Computed values

Q: What does r²SCAN+rVV10 give for ZrZnBa2S5 (Cmc21)?
A: The n-type DOS effective mass is 0.99 mₑ, the conduction-band effective DOS at 300 K is 2.5e+19 per cm³, the gap to the next-higher conduction band is 0.24 eV, the mh is 1.5 mₑ, the density of states effective mass of holes is 1.6 mₑ and the effective density of states for holes at T = 300 K is 5e+19 per cm³.

Q: What does r²SCAN+U and HSE06 give for RuNi2AgO6 (R3)?
A: The ωLO,max is 631 1/cm.

Task: estimate the r²SCAN with spin–orbit coupling result for holes in the valence band of hexagonal perovskite rubidium magnesium hydride (P63/mmc).
Answer: highest power factor normalised by the relaxation time at 300 K 13 ×10¹⁰ W/(m K² s), highest power factor normalised by the relaxation time at 600 K 29 ×10¹⁰ W/(m K² s) and highest power factor normalised by the relaxation time at 900 K 38 ×10¹⁰ W/(m K² s)

Task: estimate the r2SCAN result for AlMo6Ti2 (C2/m).
Answer: reflectivity (450 nm) 58 %, reflectivity (550 nm) 60 %, reflectivity (633 nm) 61 % and reflectivity (650 nm) 61 %

Q: What does r2SCAN give for Fe2CaPN (Cmcm) (T/K = 600)?
A: The phonon frequency at which cumulative κ_lat reaches 50% of the total is 98 1/cm and the phonon frequency at which cumulative κ_lat reaches 90% of the total is 197 1/cm.

Q: What does HSE06 give for half-Heusler BiCoHf?
A: The computed Eg (direct) is 1.94 eV, the computed E_gap with SO coupling is 1.19 eV and the computed lowest direct bandgap including spin-orbit interaction is 1.94 eV.

Task: estimate the r²SCAN+rVV10 result for Cmc21 Si2N2O(110) on P4/mmm Ca3BN3(110).
Answer: ideal work of separation 2.04 J/m^2, shortest nearest-neighbor distance across the interface 1.72 angstrom and potential step due to the interface dipole 2.28 eV

Q: What does r²SCAN+rVV10 give for CeAgSb2 (P4/nmm)?
A: The nearest-neighbour Ag–Sb distance is 2.87 angstrom, the nearest-neighbour Sb–Sb distance is 3.08 angstrom and the nearest-neighbour Ce–Sb distance is 3.23 angstrom.

Task: estimate the r2SCAN result for GaNbZr (P4/nmm).
Answer: spectral reflectance at 589 nm 47.65 %, refractive index at 589 nm 3.071, 589 nm extinction coefficient 2.625, refractive index at 193 nm 1.672 and 193 nm extinction coefficient 1.852

Task: estimate the r²SCAN+rVV10 result for TcH3C2O2Cl2 (P-1).
Answer: nearest-neighbour H–C distance 1.09 angstrom, nearest-neighbour C–O distance 1.27 angstrom, nearest-neighbour Tc–O distance 2.03 angstrom and nearest-neighbour Tc–Cl distance 2.29 angstrom

Q: What does HSE06 give for CrZnNaO4 (I-4)?
A: The computed band gap Eg is 2.35 eV.

Q: What does r²SCAN+rVV10 with HSE06 band edges give for a cubic BaF2(110)/trigonal B2O3(01-11) junction?
A: The valence band offset (film relative to the substrate) is -0.175 eV and the conduction band offset (film relative to the substrate) is 0.145 eV.

Q: What does r²SCAN+U give for VUSrO6 (P312)?
A: The total magnetic moment per atom is 0.11 μB per atom.

Q: What does r²SCAN with HSE06 band edges give for P vacancy in Cd2SnSiP4 (I-4)?
A: The ZPL (e⁻ capture at q = +1) is 1.00 eV, the E_rel (e⁻ capture at q = +1) is 0.33 eV, the avg. phonon energy (e⁻ capture at q = +1) is 25 meV, the Huang–Rhys factor (lower bound) for electron capture in the +1 charge state is 12.9, the classical barrier height Eb for radiationless electron capture at defect charge +1 is 0.34 eV and the emission peak energy for radiative electron capture in charge state +1 is 0.67 eV.

Q: What does LDA give for WZrS4 (P2/m)?
A: The DOS within ~0.2 eV of EF is 0.554 states/eV per atom.

Q: What does r2SCAN give for RhRuCa2Si2 (P-4m2)?
A: The worst-axis ρ0λ is 31.6 ×10⁻¹⁶ Ω m².

Q: What does r2SCAN give for Zn6ScCa5 (Cmmm)?
A: The energy width ΔE of the hyperbolic window is 0.00 eV and the mean imaginary part of the interband dielectric function from 800 to 2500 nm is 24.

Q: What does r2SCAN give for Ni9TaHf2 (P4/mmm)?
A: The Re εr at 633 nm wavelength is 23 and the imaginary part of the dielectric constant at a wavelength of 633 nm is 40.

Q: What does r2SCAN give for Sn2Rh2Ba (P21/c)?
A: The DOS at EF is 0.44 per eV per atom.

Task: estimate the r²SCAN+U result for Sr3NiIr2O9 (P-3m1).
Answer: bulk modulus 168 GPa

Q: What does r²SCAN+rVV10 give for cubic ZnGa2O4(100) grown on cubic Ir(100) (remark: this method missed its lab check)?
A: The out-of-plane high-frequency dielectric constant of the film is 3.89.

Q: What does r²SCAN+rVV10 give for monoclinic Cu6Sn5(110) grown on face-centered cubic Al(111), lattice match 3?
A: The ideal work of separation is 1.67 J/m^2, the shortest nearest-neighbor distance across the interface is 2.39 angstrom and the work function of the film minus that of the substrate is 0.242 eV.

Q: What does r²SCAN+rVV10 give for a random alloy of W0.619Mo0.381S2 (P63/mmc)?
A: The enthalpy of mixing is -1.6 meV/atom, the symmetric Margules parameter W is -0.020 eV per shared site, the density ρ is 6.56 g cm⁻³ and the unit-cell volume increase over the Vegard value is 0.0 %.

Task: estimate the r²SCAN with HSE06 band edges result for a native Se interstitial (Se_i) in Be4Te3Se (P-4m2) (under the most favorable growth conditions for the defect) (remark: further charges may be stable).
Answer: formation energy in the +2 charge state with the Fermi level at the valence band maximum 3.57 eV, formation energy in the +1 charge state with the Fermi level at the valence band maximum 3.14 eV, formation energy in the 0 charge state with the Fermi level at the valence band maximum 2.95 eV, formation energy in the -1 charge state with the Fermi level at the valence band maximum 5.44 eV and formation energy in the -2 charge state with the Fermi level at the valence band maximum 7.80 eV

Q: What does r2SCAN give for Sc6PTe5 (C2/m)?
A: The C46 is 7.8 GPa.

Task: estimate the r2SCAN result for Zn12Au6Ba (R-3m).
Answer: L* (CIELAB colour) 86, CIE a* -1, CIE b* 1 and C*ab 1

Q: What does r²SCAN+rVV10 give for RbI3O8 (P-4)?
A: The V/N is 16.9 Å3/atom.

Task: estimate the r2SCAN result for Ga2PdRhCa (I-4m2).
Answer: reflectivity (450 nm) 52 %, reflectivity (550 nm) 61 %, reflectivity (633 nm) 61 % and reflectivity (650 nm) 60 %

Q: What does r²SCAN+rVV10 give for BiHgEuK (F-43m)?
A: The n-type DOS effective mass is 0.90 mₑ, the conduction-band effective DOS at 300 K is 2.1e+19 per cm³, the splitting between the lowest CB and the next like-spin CB is 0.89 eV, the exchange splitting between the conduction band minima of the two spin channels is 0.28 eV, the mh is 0.85 mₑ and the density of states effective mass of holes is 4.5 mₑ.

Task: estimate the r2SCAN result for Co4FeTi (F-43m).
Answer: computed band gap Eg 0.00 eV

Q: What does r²SCAN+U give for TaCrPdO6 (P42nm)?
A: The energy above hull (E_hull) is 15 meV/atom, the density ρ is 7.44 g cm⁻³ and the formation energy E_f calculated with spin–orbit coupling (SOC) is -2.088 eV atom⁻¹.

Q: What does r2SCAN give for Au2CaSi2 (I4/mmm)?
A: The ρa(300 K) is 16 μΩ·cm and the c-axis resistivity at 300 K is 10 μΩ·cm.